First-principles data

- V2O3 (Ia-3, cubic): r2SCAN (remark: the magnetic order is undecided) net magnetic moment μ 0.8 μB/atom